First-principles data

| Formula | Space group | System | Functional | Remark | Result | expt. |
|---|---|---|---|---|---|---|
| Y16MnGa15O48 | P-1 | - | r2SCANh | the magnetic order is undecided | maximum on-site magnetic moment 3.30 μ_B; magnetic polarization J 0.05 T | - |
| VRu2O5 | Pm, #6 | - | r2SCAN+U | - | theoretical energy band gap 0.00 eV | - |
| BiYRb2S4 | P2/m, #10 | - | r2SCAN+rVV10 | - | C11 90.1 GPa; C12 24.8 GPa; C13 29.2 GPa; C22 87.8 GPa; C23 28.4 GPa; C33 77.3 GPa | - |
| MnBa2TeO6 | Fm-3m, #225 | - | r2SCAN+U | - | magnitude of the Mn spin magnetic moment with spin-orbit coupling 4.22 μ_B | - |
| Ru3NiAs6P2 | P2/m, #10 | - | DFT-r2SCAN | - | C46 3.4 GPa | - |
| BaO3 | Aea2, #41 | - | an optimally tuned hybrid with spin-orbit coupling | - | theoretical energy band gap 6.67 eV | - |
| Ni7Co2 | P-31m, #162 | - | DFT-r2SCAN | - | EFG Vzz (Co) 3.02 ×10²¹ V/m²; asymmetry parameter η of the Co EFG tensor 0.00; magnitude of CQ(Co) 30.7 MHz; highest NQR transition frequency for Co 6.58 MHz | - |
| HgTa3N | Cmcm, #63 | - | MACE-MPA-0 (machine-learned potential) | - | lowest optical-branch frequency at the BZ center (negative for an imaginary mode) 42.15 1/cm | - |
| glassy hafnium lanthanum zirconium oxynitride (La/(Hf+La+Zr) = 0.37, Zr/(Hf+La+Zr) = 0.12, N/(N+O) = 0.46) | - | - | r2SCAN+rVV10 | a learned potential made the glass | dens. 7.88 g/cm3 | - |
| FeIrRhPd | P4mm | neutral Fe vacancy, 32-atom cell, from the pure elements | DFT-r2SCAN | - | E_f 1.63 eV | - |
| HfZr2Ni3PdAs4 | Pm | - | DFT-r2SCAN | - | Pd 4d electron count per atom (filled states) 9.2; barycentre of the filled part of the Pd 4d band referenced to the Fermi energy -3.81 eV; As 4s electron count per atom (filled states) 1.5; barycentre of the filled part of the As 4s band referenced to the Fermi energy -12.26 eV; As 4p electron count per atom (filled states) 3.8; barycentre of the filled part of the As 4p band referenced to the Fermi energy -4.39 eV | - |
| Pt4WTi5 | P4/mmm, #123 | - | DFT-PBEsol | - | average DOS within approximately ±0.2 eV of the Fermi level 1.078 states/eV per atom | - |
| cyclohexasulfur (sulphur) | - | (11-20)-plane biaxial strain: -2.25%, cell clamped out of plane | DD-r2SCANH | - | theoretical energy band gap 3.85 eV | unstrained S (Fddd): band gap = 2.5 eV |
| (001)-oriented W8RuSn7O32 surface | C2, #5 | - | DFT-r2SCAN | may be polar | specific surface energy 1.42 J m⁻² | - |
| ordered Ga0.5Al0.5Te | P-6m2, #187 | p-type transport | HSE06+SOC | - | maximum S²σ/τ at 300 K 3.5 ×10¹⁰ W/(m K² s); maximum S²σ/τ at 600 K 8.9 ×10¹⁰ W/(m K² s) | - |
| lanthanum dialuminide | Imma, #74 | - | DFT-r2SCAN | - | ρ × λ (worst axis) 23.5 ×10⁻¹⁶ Ω m²; degree of spin polarization of the current 13 % | - |